First-principles data

Q: What does r2SCAN meta-GGA give for a-Se53As47 (remark: a learned potential made the glass)?
A: The static dielectric constant is 10.941.

Task: estimate the HSE06 + SOC result for electrons in Cu2MoSe4 [I-42m].
Answer: Seebeck coefficient at 900 K (doping 1e+18 per cm³) -782 μV/K, Seebeck coefficient at 900 K (doping 1e+19 per cm³) -587 μV/K, Seebeck coefficient at 900 K (doping 1e+20 per cm³) -390 μV/K and Seebeck coefficient at 900 K (doping 1e+21 per cm³) -201 μV/K

Q: What does MACE-MPA-0 (machine-learned potential) give for In2CuNi2 [P-3m1]?
A: The elastic constant C44 is 45.02 GPa, the Poisson's ratio (Hill average) is 0.357, the longitudinal speed of sound in a polycrystal is 4.074 km/s, the transverse speed of sound in a polycrystal is 1.924 km/s and the elastic Debye temperature is 253.6 K.

Q: What does PBEsol+DMFT give for K2TiWN4 [I-4]?
A: The largest lasting moment of a d shell in the paramagnet is 0.018 μB and the largest instantaneous moment of a d shell is 1.354 μB.

Q: What does r2SCAN meta-GGA give for Rh3La2Sb2 [I213]?
A: The calculated band gap is 0.00 eV.

Task: estimate the r2SCAN meta-GGA result for Mn5V4Ta [P4/mmm].
Answer: states at the Fermi level 0.52 per eV per atom

Task: estimate the r2SCAN meta-GGA result for Ga3Ni4Mg2 [Cmce].
Answer: mean Bader basin volume (Mg) 6.0 Å³, mean Bader basin volume (Ni) 16.4 Å³ and mean Bader basin volume (Ga) 15.7 Å³

Q: What does HSE06 hybrid DFT give for CaNbO4 [P21/c]?
A: The magnetic moment is 0.00 μB per atom.

Task: estimate the r2SCAN meta-GGA result for YSi on Si(110), with segregated Zn.
Answer: interface energy 0.90 J/m²

Q: What does r2SCAN meta-GGA give for Ti5Ba6OS15 [C2221]?
A: The field gradient Vzz (O) is -1.77 ×10²¹ V/m², the field gradient's asymmetry (O) is 0.25, the quadrupole coupling size (O) is 1.10 MHz and the highest NQR line (O) is 0.325 MHz.

Q: What does r2SCAN+DMFT at 600 K with a fixed double counting give for spinel LiTi2O4 [Fd-3m] (double counting: fixed, bands: r2scan, kelvin: 600)?
A: The magnetic ions' share of the states at the poorer edge of the gap by DMFT, taken as 0 if there is no gap or a wide band sets it is 0.00 %.

Q: What does DFT-LDA give for AlNi12Sb3 [P4/mmm]?
A: The density of states within about 0.4 eV of the Fermi level is 0.678 states/eV per atom.

Q: What does r2SCAN meta-GGA give for Ca2Pd3O8 [R-3m]?
A: The shear modulus is 47 GPa and the Young's modulus is 126 GPa.

Task: estimate the r2SCAN meta-GGA result for Ti3Cu4In [P4/mmm].
Answer: density of states within about 0.4 eV of the Fermi level 0.645 states/eV per atom, spin polarisation near the Fermi level 11.67 % and largest spin moment on one atom 0.962 μB

Q: What does r2SCAN+U give for Cr3O8 [P42/mcm]?
A: The magnetic moment is 0.00 μB per atom.

Q: What does r2SCAN+rVV10 give for CIF3 [Cmce]?
A: The hole mass (along a) is 0.89 m_e and the hole mass (along b) is 3.2 m_e.